Computed values

Fe3GaSi2 (P212121)
functional: r2SCAN meta-GGA
volume of the unit cell: 279.4 Å³
number of atoms in the cell: 24